Simulation summary

Within r²SCAN shifted to the HSE06 gap with spin–orbit coupling, PbS2H2 in Pm is found to have a refractive index at 589 nm (perpendicular to the ab plane) of 2.60, a refractive index at 589 nm (along a) of 3.24 and a refractive index at 589 nm (along b) of 3.31.

Pb4AuRb3 in Pmmn was studied in r²SCAN shifted to the HSE06 gap, where its refractive index at 589 nm (along a) equals 3.26, its refractive index at 589 nm (along b) equals 3.91 and its refractive index at 589 nm (along c) equals 4.01.

Y3PS6 in Cmc21 was studied in r²SCAN shifted to the HSE06 gap, where its refractive index at 589 nm (along a) equals 2.67, its refractive index at 589 nm (along b) equals 2.68 and its refractive index at 589 nm (along c) equals 2.67.

V2CoO6 in Amm2 was studied in r²SCAN+U shifted to the HSE06 gap, where its refractive index at 589 nm (along a) equals 2.18, its refractive index at 589 nm (along b) equals 2.11 and its refractive index at 589 nm (along c) equals 2.20.

Within r²SCAN+rVV10 shifted to the HSE06 gap, C10H9AgF3N3O3S in P-1 is found to have a refractive index at 589 nm (at 46° from a) of 1.53, a refractive index at 589 nm (at 39° from b) of 1.74 and a refractive index at 589 nm (at 45° from a) of 1.76.

Within r²SCAN+U shifted to the HSE06 gap, BaMnPO4F2 in P21/c is found to have a refractive index at 589 nm (at 54° from a) of 1.68, a refractive index at 589 nm (along b) of 1.74 and a refractive index at 589 nm (at 28° from c) of 1.86.

K2Zr(IO3)6 in R-3 was studied in r²SCAN shifted to the HSE06 gap, where its refractive index at 589 nm (across c) equals 1.99 and its refractive index at 589 nm (along c) equals 2.08.

Within r²SCAN+rVV10 shifted to the HSE06 gap, PbEr2Se4 in Pnma is found to have a refractive index at 589 nm (along a) of 3.08, a refractive index at 589 nm (along b) of 3.10 and a refractive index at 589 nm (along c) of 3.10.

CeLi3Sb2 in P-3m1 was studied in r²SCAN shifted to the HSE06 gap, where its refractive index at 589 nm (across c) equals 4.04 and its refractive index at 589 nm (along c) equals 3.58.

UTl2Cl5F in Cm was studied in r²SCAN+rVV10 shifted to the HSE06 gap, where its refractive index at 589 nm (nearly perpendicular to the bc plane) equals 1.87, its refractive index at 589 nm (along b) equals 1.87 and its refractive index at 589 nm (at 9° from c) equals 1.88.

Nd2TeO6 in P212121 was studied in r²SCAN shifted to the HSE06 gap, where its refractive index at 589 nm (along a) equals 1.94, its refractive index at 589 nm (along b) equals 1.92 and its refractive index at 589 nm (along c) equals 1.94.

Within r²SCAN shifted to the HSE06 gap, Np2CdTl3O9 in P-3m1 is found to have a refractive index at 589 nm (across c) of 2.67 and a refractive index at 589 nm (along c) of 2.61.

Within r²SCAN+rVV10 shifted to the HSE06 gap, NpAuKS3 in Cmcm is found to have a refractive index at 589 nm (along a) of 3.12, a refractive index at 589 nm (along b) of 2.41 and a refractive index at 589 nm (along c) of 3.29.

Within r²SCAN shifted to the HSE06 gap, Be2YbK2F8 in R-3m is found to have a refractive index at 589 nm (across c) of 1.44 and a refractive index at 589 nm (along c) of 1.45.

Within r²SCAN+rVV10 shifted to the HSE06 gap, Ba2AtBr3 in P-4m2 is found to have a refractive index at 589 nm (across c) of 1.90 and a refractive index at 589 nm (along c) of 1.91.

Within r²SCAN shifted to the HSE06 gap, InLaO3 in P63/mmc is found to have a refractive index at 589 nm (across c) of 2.03 and a refractive index at 589 nm (along c) of 2.00.